orthorhombic Mn2CoFe3 (space group Cmmm, No. 65) was studied in SevenNet-l3i5 (machine-learned potential), where its conventional cell volume (12 atoms) equals 128.5 Å³ and its volume per atom equals 10.71 Å³. tetragonal ZnCdO2 (space group P4/mmm, No. 123) was studied in DFT (r2SCAN), where its conventional cell volume equals 46.28 Å³ and its number of formula units Z equals 1. Within r2SCAN+rVV10, rhombohedral TlNdS2 (space group R-3m, No. 166) is found to have a conventional cell volume (hexagonal axes, 12 atoms) of 331.7 Å³. Within DFT (r2SCAN), rhombohedral SrLaTe2 (space group R-3m, No. 166) is found to have a conventional cell volume (hexagonal axes, Z = 3) of 427.2 Å³. AgAlSe2 (space group R-3m) was studied in DFT (PBEsol), where its conventional cell volume (hexagonal axes) equals 271.9 Å³ and its number of atoms in the cell equals 12. rhombohedral Sr8RuRhO12 (space group R-3, No. 148) was studied in DFT (r2SCAN), where its conventional cell volume (hexagonal axes) equals 981.0 Å³, its number of formula units Z equals 3 and its volume per atom equals 14.86 Å³. monoclinic PTe16Se7O56 (space group Cm, No. 8) was studied in HSE06+D3, where its conventional cell volume equals 2376 Å³ and its number of formula units Z equals 2. Within GAM, orthorhombic WTaNbAl9 (space group Fmm2, No. 42) is found to have a conventional cell volume (Z = 4) of 728.9 Å³. Within DFT (r2SCAN), cubic Cs3TlICl5 (space group F-43m, No. 216) is found to have a conventional cell volume of 3250 Å³ and a number of formula units Z of 8. orthorhombic Zr3N2 (space group Immm, No. 71) was studied in HSE12s, where its conventional cell volume equals 144.0 Å³ and its number of atoms in the cell equals 10. monoclinic B2O3 (space group C2/m, No. 12) was studied in r2SCAN+rVV10, where its conventional cell volume equals 186.4 Å³ and its number of atoms in the cell equals 20. tetragonal Rb2NiF5 (space group P4/mmm, No. 123) was studied in r2SCAN+U, where its conventional cell volume (Z = 1) equals 143.9 Å³ and its volume per atom equals 17.99 Å³. monoclinic HfPtTe4 (space group P2/m, No. 10) was studied in DFT (LDA), where its conventional cell volume (Z = 1) equals 160.2 Å³. C10H10F6IN2P (space group C2/m) was studied in r2SCAN+D3(BJ), where its conventional cell volume (Z = 2) equals 705.2 Å³ and its volume per atom equals 11.75 Å³. orthorhombic Ti3Ir2Si3 (space group Cmcm, No. 63) was studied in DFT (r2SCAN), where its conventional cell volume equals 474.2 Å³ and its number of formula units Z equals 4. Within DFT (PBEsol), tetragonal Mo2Al3 (space group I4/mmm, No. 139) is found to have a conventional cell volume (Z = 2) of 151.2 Å³ and a volume per atom of 15.12 Å³.